DFT results

Calculations on a nanosheet of Zr2TiS4Se2 (Cm, No. 8) (2 layers) with rVV10 yield a cleaving energy of 0.41 J m-2.

With HSE06+D3, we obtain for a nanosheet of MoSSe (R3m, No. 160) (4 layers) a cleaving energy of 0.37 J m-2.

With rVV10, we obtain for a nanosheet of CaO4Cl2 (Ccce, No. 68) (2 layers) a cleaving energy of 0.38 J m-2.

Calculations on a sheet of YBiO2I2 (P4mm) (2 layers) with BEEF-vdW yield a cleaving energy of 0.18 J m-2.